Computed values

formula; space group; measured; method; remark; result
CaSc3; P-6m2; -; r2SCAN; -; ρ 2.59 g cm⁻³
SnCl2 (tin(II) chloride); C2/m; SnCl2 (phase not stated): density = 3.95 g/cm³ (orthorhombic); r2SCAN+rVV10; -; "ρ 3.882 g cm⁻³; mean distance to the closest neighbouring atom 2.735 Å; lattice parameter a 12.27 Å; unit-cell edge length b 4.167 Å; unit-cell edge length c 9.521 Å; lattice angle β of the conventional cell 91.62 deg"
Mg2CdO3; P-3m1; -; PBEsol; -; "ρ 5.48 g cm⁻³; energy relative to competing phases 44 meV per atom"
Mn2AuAl; F-43m; -; r2SCAN; -; "ρ 9.09 g cm⁻³; energy relative to competing phases 87 meV per atom; crystal binding energy relative to isolated atoms 3.65 eV/atom; total density of states (TDOS) at E_F 0.48 per eV per atom"
SrMg2N2; P-3m1; -; r2SCAN; -; "ρ 3.80 g cm⁻³; energy relative to competing phases -30 meV per atom; crystal binding energy relative to isolated atoms 3.83 eV/atom"
Sc4TiO8; Cm; -; r2SCAN; -; "ρ 3.55 g cm⁻³; energy relative to competing phases 29 meV per atom; crystal binding energy relative to isolated atoms 7.04 eV/atom"
Tm2S3 (thulium sesquisulfide); P6_3/mcm; Tm2S3 (new type): density = 6.06 g/cm³ (phase obtained by shock compression); r2SCAN; -; "ρ 5.20 g cm⁻³; energy relative to competing phases 147 meV per atom"
ordered ZnSe0.8S0.2; R3m; -; r2SCAN+rVV10; -; "ρ 5.14 g cm⁻³; energy relative to competing phases 8 meV per atom; crystal binding energy relative to isolated atoms 3.08 eV/atom"
amorphous Ti0.3Mg0.28Zr0.23N0.19; -; -; r2SCAN; "a learned potential made the glass; some cells are partly ordered"; mass density 4.21 g cm⁻³
amorphous Hf0.51Ti0.27Si0.22O2; -; -; r2SCAN+rVV10; a learned potential made the glass; mass density 6.43 g cm⁻³
TiIr2O7; P2; -; r2SCAN+rVV10; -; "ρ 8.13 g cm⁻³; energy relative to competing phases 41 meV per atom; crystal binding energy relative to isolated atoms 5.58 eV/atom; total density of states (TDOS) at E_F 0.29 per eV per atom"
MnSnF4; P-1; -; r2SCAN+U; -; "ρ 4.73 g cm⁻³; energy relative to competing phases 18 meV per atom"